First-principles data

formula; symmetry; method; result
Mg2WO5; Cmcm; r2SCANh; "unit cell volume (32 atoms) 380.2 Å³; volume per atom 11.88 Å³"
Ba2CuTeSe6; No. 87; PET-OMat-S (machine-learned potential); cell volume V (20 atoms) 586.9 Å³